{"compound": "trigonal Ta3V14S32", "space_group": "P-3m1, #164", "method": "a learned potential, on slabs that it relaxed and DFT didn't", "⟨γ⟩_Wulff (MLIP-relaxed slabs, not DFT-relaxed) [J m-2]": 0.54, "relative area of the predominant {hkl} family on the equilibrium crystal shape (ECS), from MLIP-optimized slabs without DFT reoptimization [%]": 31, "equilibrium crystal shape (ECS) flatness (slabs relaxed by ML potential, not DFT)": 1.58, "equilibrium crystal shape (ECS) elongation from MLFF-relaxed slabs without DFT relaxation": 1, "equilibrium morphology sphericity (slabs optimised by ML potential, not by DFT)": 0.90}